DFT results

rev-vdW-DF2 predicts that a nanosheet of NbSSe (#186) (layer count 1) has a cleaving energy of 0.5 J/m2. rev-vdW-DF2 gives a nanosheet of GeSb2Se2Te2 (#160) (layer count 1) (remark: doubtful) a cleaving energy of 0.4 J/m2. PBE+D3(BJ) gives a sheet of monoclinic GaTe (C2/m) (1 layer) a cleaving energy of 0.3 J/m2. r²SCAN+rVV10 predicts that a nanosheet of BN (#187) (layer count 1) has a cleaving energy of 0.4 J/m2. DFT (LDA) gives a sheet of ZrNBr (Pmmn) (1 layer) a cleaving energy of 0.2 J/m2. PBE+D3(BJ) gives a nanosheet of WMoSe4 (#51) (layer count 1) a cleaving energy of 0.6 J/m2. PET-MAD-S 1.6+D3(BJ) (machine-learned potential) gives a nanosheet of Al2TeSe (#160) (3-layer-thick film) a cleaving energy of 0.2 J/m2. PET-OMAD-S+D3(BJ) (machine-learned potential) predicts that a nanosheet of ZrSSe (#156) (5-layer-thick film) has a cleaving energy of 0.8 J/m2. DFT (LDA) predicts that a nanosheet of InGaSeTe (#156) (2-layer-thick film) has a cleaving energy of 0.2 J/m2. rev-vdW-DF2 predicts that a nanosheet of TaWS4 (#8) (layer count 1) has a cleaving energy of 0.5 J/m2. PBE+D3(BJ) gives a nanosheet of Janus SnSSe (#156) (2-layer-thick film) a cleaving energy of 0.4 J/m2. r²SCAN+D3(BJ) predicts that a nanosheet of alpha-HgI2 (#137) (3-layer-thick film) has a cleaving energy of 0.2 J/m2. PBE+D3(BJ) predicts that a sheet of WMo2ReS8 (Pm) (2 layers) has a cleaving energy of 0.6 J/m2. PBE+D3(BJ) gives a nanosheet of Hf2ZrS6 (#12) (2-layer-thick film) a cleaving energy of 0.4 J/m2. DFT-PBE predicts that a nanosheet of Ta2PdSe6 (#12) (2-layer-thick film) (remark: doubtful: it includes the strain energy of another functional's geometry) has a cleaving energy of -0.1 J/m2. PBE+D3(BJ) gives a nanosheet of Li4OI2 (#139) (3-layer-thick film) a cleaving energy of 0.4 J/m2.